DFT results

* Ru(0001)/rock salt-type TaN(001): r2SCAN+rVV10 wetting angle θ 74 deg, interfacial separation 2.18 Å